Computed values

Task: estimate the DFT (r2SCAN) result for ordered Sr₀.₂₅Ca₀.₇₅Al₂ in R3m, No. 160.
Answer: spectral extent of optical hyperbolicity 0.00 eV and mean imaginary dielectric constant ε₂ due to interband transitions at wavelengths of 800 to 2500 nm 29

Q: What does r²SCAN+rVV10 give for Sn₂In₂S₅ in P2₁/m, No. 11?
A: The heat of formation is -0.53 eV per atom.

Q: What does r²SCAN with HSE06 band edges give for interstitial O in ordered Ba₀.₂₅Sr₀.₇₅O in Cmmm, No. 65 (remark: further charges may be stable)?
A: The zero-phonon line for hole capture in charge state -2 is 2.37 eV, the reorganisation energy λ for hole capture by a centre of charge -2 is 1.24 eV, the average phonon energy for hole capture in charge state -2 is 33 meV, the lower limit of the Huang-Rhys parameter for hole capture at q = -2 is 37.2, the classical hole capture barrier (q = -2) is 0.25 eV and the emission peak energy for radiative hole capture in charge state -2 is 1.12 eV.

Task: estimate the r²SCAN+rVV10 result for hexagonal BN(0001) on an orthorhombic InGaN₂(010) [wurtzite (10-10)] substrate.
Answer: W_sep 0.546 J m⁻², shortest interatomic distance across the interface 1.69 angstrom and interface dipole 0.00107 eV

Q: What does r²SCAN+U give for Ge₂MoO₆ in C2/c, No. 15?
A: The G is 50 GPa and the tensile modulus is 125 GPa.

Task: estimate the DFT (r2SCAN) result for Ag8TiSe6 in Pmn21.
Answer: hole effective mass along b 0.79 m_e, hole eff. mass (c direction) 1.1 m_e and a-axis hole mass mh,a 1.3 m_e

Task: estimate the DFT (r2SCAN) result for IrCoHf₂ in P4/mmm, No. 123.
Answer: average QTAIM atomic volume of Hf 13.2 Å^3, average QTAIM atomic volume of Co 17.4 Å^3 and average QTAIM atomic volume of Ir 22.9 Å^3

Q: What does DFT (r2SCAN) give for Sn₆ZnTi in Fm3̄m, No. 225?
A: The highest magnetic moment on any atom is 1.45 μB, the saturation magnetisation μ_0M_s is 0.00 T, the magnitude of the spin polarisation P at the Fermi energy is 0.00 % and the E(lowest non-FM order) − E(FM) is -52 meV per magnetic atom.